Rh3Se8/α-Ga2O3(0001) Schottky contact | DFT-r2SCAN | interface energy: 1.44 J/m²
rhombohedral AuPtPd2 [R3m] | DFT-r2SCAN | interband ε2 (3 eV): 10 | interband ε2 (5 eV): 4.6
Sr2ScWO6 [P21/c] | r2SCAN+U | energy above hull: 0.0 meV/atom | density: 6.40 g/cm³
triclinic Al2TiO5 (aluminum titanate) [P-1] | DFT-r2SCAN | energy of formation: -3.30 eV per atom [measured: Al2TiO5 (Cmcm): formation enthalpy -2625.5 kJ/mol (298 K)]
tetragonal Ir2Zr2La [I4/mmm], (100)-oriented surface, 9.0 Å thin film | r2SCAN+SOC | density of states within about 0.2 eV of the Fermi level: 1.115 states/eV per atom
monoclinic BiKO2 [C2/c] | DFT-r2SCAN | elastic constant (C44): 15.9 GPa | elastic constant (C55): 37.0 GPa | elastic constant (C66): 13.0 GPa | elastic constant (C15): 5.8 GPa | elastic constant (C25): -1.9 GPa | elastic constant (C35): 7.7 GPa
K3TeCl [P21/m] | r2SCAN with spin–orbit coupling | valence spin splitting: 0.00 meV | valence spin splitting coefficient α: 0.00 eV Å | conduction spin splitting: 0.00 meV | conduction spin splitting coefficient α: 0.00 eV Å
L10 TiGa [P4/mmm] | DFT-r2SCAN | vibrational free energy (50 K): 36 meV/atom | vibrational free energy (100 K): 34 meV/atom | vibrational free energy (200 K): 19 meV/atom | vibrational free energy (298 K): -6 meV/atom | vibrational free energy (600 K): -126 meV/atom | vibrational free energy (1000 K): -343 meV/atom
rhombohedral Li3Cs3As2 [R-3m] | DFT-HSE06 | lowest optical phonon at the zone centre (negative if imaginary): 32.09 cm⁻¹
Tm3SbO7 [Cmcm] | DFT-r2SCAN | energy of formation: -3.32 eV per atom
orthorhombic RuOF2 [Pca21] | r2SCAN+rVV10 | hole mass (along a): 5.5 m_e | hole mass (along c): 7.7 m_e | hole mass (along b): 37 m_e
CePdCd [P-62m] | DFT-r2SCAN | electrons per atom (filled shells, Ce 5d): 2.3 | band centre from the Fermi level (filled shells, Ce 5d): -2.10 eV | electrons per atom (filled shells, Ce 4f): 1.2 | band centre from the Fermi level (filled shells, Ce 4f): -0.31 eV | electrons per atom (filled shells, Pd 4d): 9.3 | band centre from the Fermi level (filled shells, Pd 4d): -3.24 eV
rhombohedral NpMg2AgO6 [R3] | r2SCAN shifted to the HSE06 gap with spin–orbit coupling | computed onset above band gap: 0.05 eV | onset of direct absorption at 10 per μm: 1.89 eV | direct absorption at 589 nm: 33 per μm | efficiency of an ideal solar cell 0.5 μm thick by direct absorption: 21.7 %
cubic Al16Ni7Ti6 [Fm-3m] | DFT-r2SCAN | highest mode slope: 4.8 cm-1/GPa | highest mode Gruneisen parameter: 1.62 | least Gruneisen parameter of modes from 50 cm-1: 1.27 | bulk modulus: 143 GPa
SrAuIn [Pnma] | DFT-r2SCAN | highest mode slope: 4.7 cm-1/GPa | highest mode Gruneisen parameter: 1.80 | least Gruneisen parameter of modes from 50 cm-1: 1.4 | bulk modulus: 55 GPa
Ag5NiSn2 [R3m] | DFT-HSE06 (remark: doubtful: it includes the strain energy of another functional's geometry) | energy of formation: 0.03 eV per atom
monoclinic AgCa2Ge2 [C2/m] | DFT-r2SCAN | reflectance (450 nm): 48 % | reflectance (550 nm): 45 % | reflectance (633 nm): 40 % | reflectance (650 nm): 40 %
tetragonal Pd6FeZr [P4/mmm] | DFT-r2SCAN | volume: 15.2 Å³ per atom
rhombohedral Zn17HfMg [R3m] | DFT-r2SCAN | resistivity times mean free path along worst axis: 22.9 ×10⁻¹⁶ Ω m²
orthorhombic W4Nb2Si5 [Ibam] | DFT-r2SCAN | energy of formation: -0.33 eV per atom
CuAu-ordered copper indium telluride [P-4m2] | GW (G₀W₀@r2SCAN) | quasiparticle weight at valence top: 0.70 | quasiparticle weight at conduction bottom: 0.75
tetragonal ZnCdMg2S4 [I-42m], Al_Zn defect | r2SCAN with HSE06 band edges | transition level above valence band (+1/0): 3.40 eV | transition level below conduction band (+1/0): 0.06 eV
hexagonal Al5C3N [P63mc], Si_N defect, at the allowed chemical potentials that minimize its formation energy | r2SCAN with HSE06 band edges (remark: further charges may be stable) | formation energy with Fermi level in mid gap: 3.01 eV
cubic InPd2Li [Fm-3m] | OFR2 | volume: 15.3 Å³ per atom
hexagonal ZrTiB4 [P6/mmm] | DFT-PBEsol | elastic constant C33: 462.7 GPa | elastic constant C44: 268.3 GPa | Poisson's ratio (Hill average): 0.127 | longitudinal speed of sound in a polycrystal: 10.43 km/s | transverse speed of sound in a polycrystal: 6.817 km/s | elastic Debye temperature: 1060 K
TmAl3(BO3)4 [R32] | DFT-r2SCAN | rms displacement along one axis at 298 K (Tm): 0.071 Å | rms displacement along one axis at 298 K (Al): 0.058 Å | rms displacement along one axis at 298 K (B): 0.063 Å | rms displacement along one axis at 298 K (O): 0.071 Å
Sc2HfCo2 [Cmmm] | DFT-r2SCAN | states at Fermi level with spin-orbit coupling: 0.51 per eV per atom | cohesive energy with spin-orbit coupling: 4.90 eV/atom
CuAu5Sn4 [I4] | DFT-HSE06 | computed band gap: 0.00 eV
rhombohedral PdK4As2 [R-3m], (0001)-oriented surface, 9.2 Å thin film | v2-sregTM | density of states within about 0.2 eV of the Fermi level: 0.773 states/eV per atom
tetragonal SnVRh2 [I4/mmm], (001)-oriented surface, a half layer of Rh termination above VSn | DFT-r2SCAN | tensile surface stress averaged over directions: 2.4 N/m
tetragonal Sn3Pt4CaBa2 [P-4m2] | DFT-r2SCAN | states at the Fermi level: 0.61 per eV per atom
monoclinic Pt3BBi [C2/m] | DFT-r2SCAN | mean Bader basin volume (Pt): 18.5 Å³ | mean Bader basin volume (B): 6.3 Å³ | mean Bader basin volume (Bi): 20.0 Å³